Calculated properties

formula; space group; method; remark; formation energy [eV per atom]
MgCrBr6; R-3; r²SCAN; -; -1.2
Zn4IrCu; #139; LAK; doubtful: it includes the strain energy of another functional's geometry; -0.3